Calculated properties

TaNbPt4 [Cmmm, #65] by PBEsol → unit cell volume 191.2 Å³, number of atoms in the cell 12, volume per atom 15.93 Å³